DFT results

* 1T-Gd2CCl2: rVV10 unit cell volume 113.8 Å³, number of atoms in the cell 5, volume per atom 22.76 Å³
* triclinic CrMoF7 (space group P-1, triclinic): r2SCAN+U+rVV10 unit cell volume (54 atoms) 671.2 Å³
* monoclinic Sr2ScWS3O3 (space group Cm, monoclinic): DFT-r2SCAN unit cell volume (20 atoms) 358.0 Å³
* GaF3 (space group R-3c): DFT-r2SCAN unit cell volume (hexagonal axes) 276.5 Å³, number of atoms in the cell 24, volume per atom 11.52 Å³
* PbGeSe2 (space group R3m): r2SCAN+rVV10 unit cell volume (hexagonal axes) 307.4 Å³, number of formula units Z 3, volume per atom 25.62 Å³
* monoclinic Ba5AlAt5 (space group C2/m, monoclinic): r2SCAN+rVV10 unit cell volume (22 atoms) 1105 Å³, volume per atom 50.23 Å³
* hexagonal Ba2Pd2I (space group P6_3/mmc, hexagonal): r2SCAN+rVV10 unit cell volume 334.6 Å³, number of atoms in the cell 10, volume per atom 33.46 Å³
* tetragonal BaCaMg2Si2 (space group P4/nmm, tetragonal): DFT-PBE unit cell volume 311.0 Å³, number of formula units Z 2, volume per atom 25.92 Å³